Computed values

Formula	Space group	Functional	Result
SrMn3O6	C2/m	PBE+U	volume of the unit cell (40 atoms) 474.4 Å³; volume per atom 11.86 Å³
TiCo2NiSi2	P21/m	DFT-PBEsol	volume of the unit cell (12 atoms) 139.3 Å³